Simulation summary

r2SCAN predicts that a random mixed crystal of SrCu0.5Pt1.5Sb2 [P4/nmm] (remark: The cell didn't keep the structure that is given, since the atoms of one kind of site moved 0.30 Å together, so its values are those of a distorted form) has a mean Pt–Sb bond distance in the given structure of 2.70 Å and a mean Cu–Sb bond distance in the given structure of 2.68 Å.